Simulation summary

r2SCAN+U run on monoclinic Cu3GeBr2F6 (space group C2/m) finished: calculated whole band gap of the insulating spin = 2.74 eV
r2SCAN+U run on tetragonal Sr10CuFe4O20 (space group I4/m) finished: calculated whole band gap of the insulating spin = 1.67 eV